## CaNi2(PO4)2 (R-3, No. 148)
r2SCAN+U results
field gradient Vzz (Ca): 1.13 ×10²¹ V/m²
field gradient's asymmetry (Ca): 0.00
quadrupole coupling size (Ca): 1.12 MHz
highest NQR line (Ca): 0.240 MHz
field gradient Vzz (Ni): 0.167 ×10²¹ V/m²
field gradient's asymmetry (Ni): 0.00